Computed values

When PtAg2F6 (#148) is calculated with r2SCAN+rVV10, the average on-site IFC (Ag) is 53 N/m, the average on-site IFC (Pt) is 848 N/m and the average on-site IFC (F) is 148 N/m.
When Sc2CaTe4 (#10) is calculated with r2SCAN+rVV10, the average on-site IFC (Ca) is 68 N/m, the average on-site IFC (Sc) is 95 N/m and the average on-site IFC (Te) is 87 N/m.
We ran DFT (r2SCAN) on BaNiN3 (C2/m) and found that its average on-site IFC (Ba) is 87 N/m, its average on-site IFC (Ni) is 351 N/m and its average on-site IFC (N) is 475 N/m.
We ran DFT (r2SCAN) on Mn (I-43m) and found that its average on-site IFC (Mn) is 109 N/m.